Computed values

Pt3Ni3Sc2 (#47); r²SCAN; total spin moment 1.26 μB per formula unit
Zr3Y2Ge4 (#62); r²SCAN; magnetic moment 1.5 μB/formula unit